r²SCAN predicts that Zr<sub>2</sub>As<sub>3</sub>Se [P4mm, No. 99] has a ΔH<sub>f</sub> of -1.08 eV/atom. PBEsol predicts that ordered TiRhAs<sub>0.5</sub>P<sub>0.5</sub> [P-4m2, No. 115] has a ΔH<sub>f</sub> of -0.96 eV/atom. HSE06 gives Pb5MgSe3Te3 [P3m1] a ΔH<sub>f</sub> of -0.62 eV/atom. r²SCAN predicts that Cu<sub>3</sub>Ba<sub>4</sub>Te<sub>3</sub> [P-3m1, No. 164] has a ΔH<sub>f</sub> of -1.21 eV/atom.